Computed values

Compound  Space group  Method  Result
SrZr2Se4  Cmcm  r2SCAN+rVV10  plasma frequency 1.69 eV; rms Fermi velocity 2.76 ×10⁵ m/s; resistivity times mean free path 53.4 ×10⁻¹⁶ Ω m²; lowest plasma frequency 1.07 eV; highest plasma frequency 2.24 eV; resistivity times mean free path along best axis 36.7 ×10⁻¹⁶ Ω m²
Ru5Ta2MgB2  No. 127  r2SCAN  interband ε2 (0.5 eV) 42; interband ε2 (0.75 eV) 27; interband ε2 (1 eV) 25; interband ε2 (1.25 eV) 21; interband ε2 (1.5 eV) 17; interband ε2 (2 eV) 23